First-principles data

formula	space group	method	E_above_hull [meV/atom]	cohesive energy per atom [eV per atom]	ρ$_{calc}$ [g/cc]	formation energy with SOC [eV per atom]
orthorhombic BaIn$_4$Te$_7$	Pmn2$_1$	r²SCAN+rVV10	45	3.22	5.55	-0.685